PET-OMat-S (machine-learned potential) predicts that rhombohedral Ni2O6ScTa (No. 146) has a G_VRH of 75.63 GPa, a polycrystalline Young's modulus (Hill) of 197.9 GPa, a C11 of 280.8 GPa, a C12 of 129.0 GPa, a C13 of 120.8 GPa and a C33 of 251.3 GPa.
PET-OMat-S (machine-learned potential) gives orthorhombic Cu2HgSSe3Sn (No. 39) a G_VRH of 18.28 GPa, a polycrystalline Young's modulus (Hill) of 49.10 GPa, a highest Gamma-point phonon wavenumber of the calculated cell of 297.1 cm-1, a total energy with respect to the Cm-ordered phase of 26.05 meV per atom, a Voigt-Reuss-Hill Poisson ratio ν_VRH of 0.343 and a polycrystalline longitudinal elastic wave velocity v_l of 3.573 km/s.
HSE06 predicts that triclinic Co3O12Te4Zn (No. 2) (remark: not the ground state) has a G_VRH of 50.97 GPa, a polycrystalline Young's modulus (Hill) of 128.5 GPa, a maximum local spin moment of 2.710 μB, a mixing enthalpy with respect to Pnma CoTeO3 and Pnma ZnTeO3 of 0.079 meV per atom, a Voigt-Reuss-Hill Poisson ratio ν_VRH of 0.261 and a polycrystalline longitudinal elastic wave velocity v_l of 4.939 km/s.
EAM (force field) predicts that MgAu8Al2 (C2/m) has a G_VRH of 23.50 GPa, a polycrystalline Young's modulus (Hill) of 66.44 GPa, a Voigt-Reuss-Hill Poisson ratio ν_VRH of 0.414, a polycrystalline longitudinal elastic wave velocity v_l of 3.320 km/s, a transverse acoustic velocity v_T in polycrystalline form of 1.272 km/s and a Debye temperature from elastic wave velocities of 166.4 K.
PET-OMat-S (machine-learned potential) gives PtNi6AgAl8 (Cmmm) a G_VRH of 61.86 GPa, a polycrystalline Young's modulus (Hill) of 163.4 GPa, a Voigt-Reuss-Hill Poisson ratio ν_VRH of 0.321, a polycrystalline longitudinal elastic wave velocity v_l of 5.781 km/s, a transverse acoustic velocity v_T in polycrystalline form of 2.969 km/s and a Debye temperature from elastic wave velocities of 422.3 K.
PET-OMat-S (machine-learned potential) predicts that cubic AlIrMgZr (No. 216) has a G_VRH of 59.64 GPa, a polycrystalline Young's modulus (Hill) of 156.5 GPa, a C11 of 181.3 GPa, a C12 of 117.2 GPa, a C44 of 90.27 GPa and a Voigt-Reuss-Hill Poisson ratio ν_VRH of 0.312.
SevenNet-l3i5 (machine-learned potential) predicts that triclinic Co3Ir3Rh3Ta2V (No. 2) has a G_VRH of 90.32 GPa, a polycrystalline Young's modulus (Hill) of 243.0 GPa, a highest Gamma-point phonon wavenumber of the calculated cell of 234.5 cm-1, a mixing enthalpy with respect to Pmmm VIrRhCo and Pmmm TaIrRhCo of 0.923 meV per atom, a Voigt-Reuss-Hill Poisson ratio ν_VRH of 0.345 and a polycrystalline longitudinal elastic wave velocity v_l of 5.098 km/s.
PET-MAD-S 1.6 (machine-learned potential) predicts that trigonal AlAsCsH (No. 156) has a G_VRH of 22.40 GPa, a polycrystalline Young's modulus (Hill) of 55.61 GPa, a C11 of 81.59 GPa, a C12 of 22.25 GPa, a C13 of 19.98 GPa and a C33 of 46.47 GPa.
EAM (force field) predicts that rhombohedral AgAl4Ni2 (No. 160) (remark: doubtful: it relaxed to a cell whose proportions differ from the given one's by over 8%) has a G_VRH of 36.40 GPa, a polycrystalline Young's modulus (Hill) of 97.37 GPa, a C11 of 158.3 GPa, a C12 of 78.37 GPa, a C13 of 67.85 GPa and a C33 of 154.4 GPa.
PBEsol gives trigonal GeHgSe (No. 156) a G_VRH of 11.91 GPa, a polycrystalline Young's modulus (Hill) of 31.20 GPa, a C11 of 50.00 GPa, a C12 of 8.30 GPa, a C13 of 23.51 GPa and a C33 of 35.52 GPa.
PET-MAD-S 1.6 (machine-learned potential) predicts that monoclinic B12C2LiNa (No. 6) has a G_VRH of 169.2 GPa, a polycrystalline Young's modulus (Hill) of 383.8 GPa, a highest Gamma-point phonon wavenumber of the calculated cell of 1334 cm-1, a mixing enthalpy with respect to Amm2 LiB6C and Amm2 NaB6C of -0.544 meV per atom, a Voigt-Reuss-Hill Poisson ratio ν_VRH of 0.134 and a polycrystalline longitudinal elastic wave velocity v_l of 12.72 km/s.
rVV10 gives InSbS4 (P2/m) a G_VRH of 19.11 GPa, a polycrystalline Young's modulus (Hill) of 48.82 GPa and a Voigt-Reuss-Hill Poisson ratio ν_VRH of 0.277.
PET-MAD-S 1.6 (machine-learned potential) predicts that tetragonal Ge2Nb2Ta (No. 127) has a G_VRH of 82.63 GPa, a polycrystalline Young's modulus (Hill) of 212.5 GPa, a C11 of 277.7 GPa, a C12 of 132.1 GPa, a C13 of 114.6 GPa and a C33 of 222.1 GPa.
PET-MAD-S 1.6 (machine-learned potential) predicts that orthorhombic AsLa2Te (No. 67) has a G_VRH of 30.99 GPa, a polycrystalline Young's modulus (Hill) of 78.67 GPa, a Voigt-Reuss-Hill Poisson ratio ν_VRH of 0.269, a polycrystalline longitudinal elastic wave velocity v_l of 3.960 km/s, a transverse acoustic velocity v_T in polycrystalline form of 2.226 km/s and a Debye temperature from elastic wave velocities of 232.6 K.
PBEsol predicts that rhombohedral NiOSc2 (No. 160) has a G_VRH of 47.94 GPa, a polycrystalline Young's modulus (Hill) of 128.2 GPa, a C11 of 179.6 GPa, a C12 of 102.1 GPa, a C13 of 95.56 GPa and a C33 of 239.2 GPa.
PBEsol gives cubic CsRbS (No. 216) a G_VRH of 6.56 GPa, a polycrystalline Young's modulus (Hill) of 17.38 GPa, a C11 of 29.06 GPa, a C12 of 10.25 GPa and a C44 of 5.14 GPa.